With r2SCAN+U, we obtain for orthorhombic NpBa2RbO5 (space group Immm) an energy above hull of 14 meV/atom and a density of 6.30 g/cm³.

With r2SCAN+U, we obtain for orthorhombic NpSr2CsO5 (space group Immm) an energy above hull of 21 meV/atom and a density of 6.28 g/cm³.

Calculations on monoclinic CuBa2TeO6 (space group C2/m) with DFT-r2SCAN yield an energy above hull of 0.0 meV/atom, a cohesive energy of 4.73 eV/atom, a density of 6.57 g/cm³ and a formation energy with spin-orbit coupling of -1.998 eV/atom.

With r2SCAN+rVV10, we obtain for C18H28Br2 (space group P-1) an energy above hull of 65 meV/atom, a cohesive energy of 4.45 eV/atom and a density of 1.60 g/cm³.